compound  symmetry  functional  remark  energy of mixing ΔE_mix (reference states: MoGe2 and VGe2, both in space group I4/mmm) [meV atom⁻¹]
VMoGe4  Cmmm  DFT-LDA  doubtful: it includes the strain energy of another functional's geometry  0.067